According to PET-OMat-S (machine-learned potential), Rh₅CoAl₆ (Cmmm, orthorhombic) has a unit cell volume (Z = 2) of 317.3 Å³ and a volume per atom of 13.22 Å³. At the PET-OMATPES (a learned potential that was trained on r2SCAN), at its own relaxed structure and not DFT's level, alpha-manganese arsenide (P6₃/mmc, hexagonal) shows a unit cell volume of 69.48 Å³, a number of formula units Z of 2 and a volume per atom of 17.37 Å³. At the PET-MAD-S 1.6 (machine-learned potential) level, In₃AsSb₂ (P3m1, trigonal) shows a cell volume (Z = 1) of 196.1 Å³ and a volume per atom of 32.69 Å³. According to PBE, L12 YPt3 (Pm-3m) has a volume of the unit cell (Z = 1) of 69.96 Å³. At the r2SCAN+rVV10 level, Pt₄Ag₃Sn (I4/mmm, tetragonal) shows a conventional cell volume of 261.2 Å³, a number of formula units Z of 2 and a volume per atom of 16.32 Å³. According to r2SCAN, Ti₂VMn₂C₂ (I4/mmm, tetragonal) has a unit cell volume (Z = 2) of 165.9 Å³. According to r2SCAN, Cs2ZnF4 (I4/mmm) has a unit cell volume (Z = 2) of 264.4 Å³ and a volume per atom of 18.89 Å³. At the PBE+D3 level, GaAl₂P₃ (P3m1, trigonal) shows a volume of the unit cell of 123.4 Å³ and a number of formula units Z of 1. At the r2SCAN level, Li2CdSiS4 (I-4) shows a unit cell volume (16 atoms) of 333.5 Å³. At the PET-OMat-S (machine-learned potential) level, NbInBi (Cc, monoclinic) shows a unit cell volume (24 atoms) of 579.3 Å³. According to PET-OMat-S (machine-learned potential), CoNiCu (I4mm, tetragonal) has a volume of the conventional unit cell of 66.87 Å³, a number of atoms in the cell of 6 and a volume per atom of 11.14 Å³. According to HSE06, Ca2PbF6 (P-62m) has a unit cell volume (9 atoms) of 123.9 Å³. According to r2SCAN+rVV10, tetragonal barium titanate has a unit-cell volume (5 atoms) of 63.90 Å³. According to MACE-MPA-0 (machine-learned potential), Rh₅Pt₃ (I4̄m2, tetragonal) has a unit cell volume of 234.3 Å³ and a number of formula units Z of 2. At the r2SCAN+rVV10 level, InCrSn₂Se₆ (P3̄1m, trigonal) shows a volume of the unit cell (Z = 1) of 266.4 Å³. According to HSE06, YSn (Cmcm, orthorhombic) has a volume of the conventional unit cell (8 atoms) of 219.0 Å³ and a volume per atom of 27.37 Å³. According to HSE06, Hf₃Pd₂Sn₃ (P6̄2m, hexagonal) has a cell volume (8 atoms) of 162.9 Å³ and a volume per atom of 20.36 Å³. At the r2SCAN level, cesium hexafluorohafnate (Cs₂HfF₆) (Fm3̄m, cubic) shows a unit cell volume (Z = 4) of 785.2 Å³ and a volume per atom of 21.81 Å³. At the r2SCAN level, Cu3RuF8 (C2) shows a unit cell volume (24 atoms) of 317.8 Å³ and a volume per atom of 13.24 Å³. At the MACE-MPA-0 (machine-learned potential) level, sodium bismuth titanate (NaBiTi₂O₆) (C2/m, monoclinic) shows a conventional cell volume (Z = 2) of 318.8 Å³. According to SevenNet-0 (machine-learned potential), PtCoNi₂Si₈ (Cm, monoclinic) has a volume of the unit cell (Z = 2) of 333.5 Å³. At the r2SCAN+rVV10 level, TlGeBrF₂ (P2₁/m, monoclinic) shows a volume of the unit cell (Z = 2) of 234.1 Å³. At the r2SCAN+rVV10 level, BaPbOI₂ (C2/m, monoclinic) shows a unit cell volume (Z = 4) of 671.8 Å³. According to r2SCAN+U, Y3Cu2CmO8 (P4mm) has a conventional cell volume of 176.0 Å³, a number of atoms in the cell of 14 and a volume per atom of 12.57 Å³.